Calculated properties

Compound, Space group, System, Method, Remark, Result
AgTaTeO6, P-31c, electrons as charge carriers, HSE06+SOC, -, Seebeck coefficient at 600 K (doping 1e+18 per cm³) -616 μV/K; Seebeck coefficient at 600 K (doping 1e+19 per cm³) -418 μV/K; Seebeck coefficient at 600 K (doping 1e+20 per cm³) -222 μV/K; Seebeck coefficient at 600 K (doping 1e+21 per cm³) -52 μV/K
BaPtS3, P63/mmc, -, DFT (r2SCAN), -, mean Bader basin volume (Ba) 27.6 Å³; mean Bader basin volume (Pt) 15.5 Å³; mean Bader basin volume (S) 25.3 Å³
L12 VRh3(110)/cubic Cu3NbS4(110), -, -, r²SCAN+rVV10, this method failed a lab check: work of separation, work of separation 2.77 J/m²
interface between Na(110) and C-terminated MoC(0001), -, -, r²SCAN+rVV10, -, work of separation 2.08 J/m²; work of adhesion (at most twice the metal's surface energy) 0.526 J/m²; contact angle 0 degrees; spacing 1.80 Å